Pb2AgCsF8 in P2/m, No. 10 was studied in r²SCAN, where its magnetic moment equals 0.00 μB/formula unit.
CoPt2Cu2 in P-3m1 was studied in GGA-PBEsol (remark: another spin order may be lower), where its magnetic moment equals 2.13 μB/formula unit.
Within r2SCAN+U, Hf2NiO5 in P21/c, No. 14 is found to have a magnetic moment of 0.00 μB/formula unit.
Th2Ce2Te7 in Cm, No. 8 was studied in r2SCAN+rVV10, where its magnetic moment equals 0.00 μB/formula unit.
NiCo5Fe6 in Pmmm, No. 47 was studied in vdW-DF-cx (remark: another spin order may be lower), where its magnetic moment equals 26.03 μB/formula unit.
NaPd6TlB2 in P6/mmm was studied in r²SCAN, where its magnetic moment equals 0.00 μB/formula unit.
Within r2SCAN+U, Ni4Bi7PO24 in Pmm2, No. 25 is found to have a magnetic moment of 0.00 μB/formula unit.
Within PBE+D3, TiN is found to have a magnetic moment of 0.00 μB/formula unit.
Within r²SCAN, inverse trirutile Cr2TeO6 (remark: other calculations of this phase find no net moment) is found to have a magnetic moment of 6.00 μB/formula unit.
Within GGA-PBE, Na4WO5 in P4/n is found to have a magnetic moment of 0.00 μB/formula unit.
Within GGA-PBE, Th2Zn17-type Zn17Sm2 (remark: 4f moments left out) is found to have a magnetic moment of 0.00 μB/formula unit.
Within r²SCAN, Pt5Mn in P4/mmm, No. 123 is found to have a magnetic moment of 0.00 μB/formula unit.